First-principles data

We ran DFT-r2SCAN on Cd2GaF7 in P21/c and found that its cell volume (Z = 4) is 470.4 Å³.
When Cu₆Zn in #166 is calculated with DFT-PBEsol, the cell volume (hexagonal axes) is 244.6 Å³ and the number of formula units Z is 3.